Simulation summary

r²SCAN predicts that RbIrWO6 (space group Imma) has an average spin moment per Ir atom including induced moments of 1.63 μ_B.
r²SCAN+U predicts that V4GaCu3O14 (space group P1, #1) has an energy above hull (E_hull) of 9 meV per atom and a density of 3.98 g cm⁻³.
GGA-PBEsol gives RhMo2Nb (space group Ama2, #40) a mean density of states in a window of roughly ±0.2 eV centred on EF of 1.211 states/eV per atom, a Voigt–Reuss–Hill shear modulus of 100.7 GPa, an E_Hill of 267.2 GPa, a ν_VRH of 0.327, an aggregate compressional wave velocity VP of 6.144 km s⁻¹ and an isotropic aggregate VS of 3.114 km s⁻¹.
r²SCAN gives the (001) surface of Pd3S (space group Cmcm, #63) (Pd-terminated, with Pd2S beneath) a WF of 4.24 eV.
r²SCAN gives La2NSeF (space group C2/m) (at 300 K) a lattice thermal conductivity (κl) along [100] of 2.1 W/(m·K), a b-direction phonon thermal conductivity kph of 5.1 W/(m·K) and a lattice part of the thermal conductivity along c of 2.7 W/(m·K).
r²SCAN with HSE06 band edges predicts that a Ti3AlC2/AlN(10-10) Schottky junction (remark: this method failed its lab check) has an electron injection barrier of 2.33 eV and a hole injection barrier of 3.28 eV.
r²SCAN gives ZnPt3Ni4 (space group Pmma, #51) a heat of formation of -0.18 eV atom⁻¹.
LDA predicts that Al2CuCo3 (space group P4mm, #99) ((001) plane strained biaxially by +3%, remaining dimensions unchanged) has a magnetization M of 0.40 μB/atom.
r²SCAN gives HfRu4Al3 (space group Pmmm) a 44 component of the elastic stiffness tensor in Voigt notation of 100 GPa, a 55 component of the elastic stiffness tensor in Voigt notation of 119 GPa and a 66 component of the elastic stiffness tensor in Voigt notation of 110 GPa.
r²SCAN predicts that zabuyelite (Li2CO3) has a static dielectric constant ε0 of 5.2. In the lab, it shows a static permittivity of 4.9 (monoclinic, at 166 kHz).
r²SCAN+D3(BJ) gives Ta2SiSeTe (space group P3m1, #156) a cell parameter a of 3.635 Å, a unit-cell parameter c of 9.413 Å, a density of 9.195 g cm⁻³, an average nearest-neighbor distance of 2.593 Å, a shortest bond length from Te to its first coordination sphere of 2.830 Å and a distance from Te to its farthest first-shell neighbor of 2.830 Å.
r²SCAN gives PtNi6Y12 (space group Im-3, #204) a net μ_spin (SOC) of 3.66 μB per formula unit.